Simulation summary

CdZn4O2Te3 (space group R3m) / SevenNet-l3i5 (machine-learned potential) / cell volume V (hexagonal axes) 694.8 Å³ / number of atoms in the cell 30
beta-Cu2HgI4 (space group I-42m) / PET-OMat-S+D3(BJ) (machine-learned potential) / cell volume V 440.3 Å³ / number of formula units Z 2
Mg<sub>7</sub>Zn (space group P-6m2) / MACE-MPA-0 (machine-learned potential) / conventional cell volume 172.9 Å³ / number of formula units Z 1
BaSi (space group Cmcm) / r2SCAN+rVV10 / unit-cell volume 248.6 Å³ / number of atoms in the cell 8
FrLuTe2 (space group P63/mmc) / optB86b-vdW / unit cell volume (Z = 2) 304.7 Å³
NaSbI4 (space group C2/m) / r2SCAN+rVV10 / unit cell volume 463.9 Å³ / number of formula units Z 2
Ca<sub>2</sub>PbCl<sub>6</sub> (space group P-31m) / vdW-DF-cx / unit cell volume (Z = 1) 258.7 Å³
VMo (space group Cmmm) / r2SCAN / unit cell volume (4 atoms) 57.60 Å³
Ga2AlAs3 (space group P-3m1) / PBEsol / cell volume V 111.0 Å³ / number of formula units Z 1
Ba<sub>2</sub>PbTaO<sub>6</sub> (space group R-3) / LDA / cell volume (hexagonal axes, 30 atoms) 447.3 Å³
NiRhF<sub>7</sub> (space group C2/m) / r2SCAN+U / volume of the conventional unit cell 537.8 Å³ / number of atoms in the cell 36
Cs<sub>3</sub>NbO<sub>2</sub>(O<sub>2</sub>)<sub>2</sub> (space group P1) / r2SCAN / unit cell volume 439.6 Å³ / number of formula units Z 2 / volume per atom 21.98 Å³
Ga4N3P (space group Pm) / HSE06 / unit-cell volume (Z = 1) 106.7 Å³
TiMnH<sub>4</sub> (space group P4/mmm) / r2SCAN / conventional cell volume (Z = 1) 41.22 Å³
BaAsP<sub>2</sub> (space group P-1) / PET-OMat-S (machine-learned potential) / volume of the conventional unit cell (8 atoms) 212.3 Å³
HfV<sub>8</sub>Mo<sub>2</sub>W (space group P3m1) / MACE-MPA-0 (machine-learned potential) / volume of the conventional unit cell 176.1 Å³ / number of formula units Z 1 / volume per atom 14.67 Å³
LiAg2Ge (space group Fm-3m) / PET-OMat-S (machine-learned potential) / cell volume V (Z = 4) 266.7 Å³ / volume per atom 16.67 Å³
B20 PtAl (space group P2<sub>1</sub>3) / MEAM (force field) / volume of the unit cell (Z = 4) 116.0 Å³
In<sub>2</sub>GaAsSb<sub>2</sub> (space group P3m1) / PET-OMat-S (machine-learned potential) / unit cell volume (6 atoms) 192.5 Å³ / volume per atom 32.08 Å³
Ga<sub>2</sub>AlSbAs<sub>2</sub> (space group Imm2) / PBE / unit-cell volume 309.2 Å³ / number of atoms in the cell 12 / volume per atom 25.76 Å³
Cs2TlMnICl5 (space group P4/mmm) / r2SCAN+rVV10 / volume of the conventional unit cell (Z = 1) 318.5 Å³ / volume per atom 31.85 Å³
SiGeO4 (space group P1) / SevenNet-l3i5 (machine-learned potential) / volume of the conventional unit cell (12 atoms) 223.1 Å³ / volume per atom 18.59 Å³
clausthalite (lead selenide) / PBE / volume of the unit cell 240.5 Å³ / number of atoms in the cell 8
Ti<sub>8</sub>CN<sub>3</sub> (space group Cmmm) / PET-OMat-S (machine-learned potential) / unit cell volume 302.7 Å³ / number of atoms in the cell 24
GeSn<sub>3</sub>O<sub>8</sub> (space group P-4m2) / SevenNet-0 (machine-learned potential) / unit cell volume 161.0 Å³ / number of atoms in the cell 12 / volume per atom 13.42 Å³
Li4Fe2TeO8 (space group Pbam) / r2SCAN+U / unit-cell volume (30 atoms) 310.2 Å³ / volume per atom 10.34 Å³
Ca<sub>2</sub>MnAlO<sub>5</sub> (space group Ima2) / r2SCAN / unit cell volume 428.8 Å³ / number of atoms in the cell 36
BaPtN (space group P4<sub>2</sub>/mmc) / PET-OMAD-S (machine-learned potential) / cell volume (6 atoms) 123.8 Å³ / volume per atom 20.64 Å³
WGe<sub>2</sub>O<sub>6</sub> (space group C222) / PET-OMat-S (machine-learned potential) / unit cell volume (18 atoms) 368.9 Å³
Mg<sub>5</sub>S<sub>4</sub>Te (space group R3m) / PBEsol+D3(BJ) / volume of the conventional unit cell (hexagonal axes, 30 atoms) 727.4 Å³ / volume per atom 24.25 Å³
MgTiPd<sub>2</sub> (space group Fm-3m) / BEEF-vdW / unit cell volume (16 atoms) 260.4 Å³
Nb3Co2Si (space group Fd-3m) / r2SCAN / unit cell volume (96 atoms) 1383 Å³ / volume per atom 14.41 Å³